r2SCAN+D3 gives Cs-I a unit cell volume (2 atoms) of 239.6 Å³ and a volume per atom of 119.8 Å³. r²SCAN gives the Ti-Co compound Ti4Co (space group I4/m) a unit cell volume of 153.0 Å³, a number of formula units Z of 2 and a volume per atom of 15.30 Å³. HSE03 predicts that Y4CS2 (space group Cmmm) has a unit cell volume of 315.1 Å³ and a number of atoms in the cell of 14. r2SCAN+D3(BJ) predicts that zinc-blende GaP (space group F-43m) has a unit cell volume (Z = 4) of 162.4 Å³. LDA predicts that WTlOI2Br2 (space group C2/m) has a unit cell volume of 364.7 Å³ and a number of atoms in the cell of 14. SOGGA predicts that NiTe5 (space group P2/m) has a unit cell volume (6 atoms) of 156.1 Å³ and a volume per atom of 26.01 Å³. rVV10 predicts that ZrSnSe2Te2 (space group P2/m) has a unit cell volume (Z = 1) of 181.3 Å³ and a volume per atom of 30.22 Å³. SevenNet-0 (machine-learned potential) gives the Mg-Zn-Ga compound Mg6ZnGa2 (space group P-62m) a unit cell volume (Z = 1) of 181.4 Å³.